Calculated properties

titanium indium nitride (Ti3InN) (space group Pm-3m), (100) surface plane, Ti2N-terminated, with TiIn beneath and, on the other side, TiIn-terminated, with Ti2N beneath
functional: DFT (r2SCAN)
γ_avg: 1.77 J/m^2
average isotropic surface stress (positive = tensile): 3.5 N/m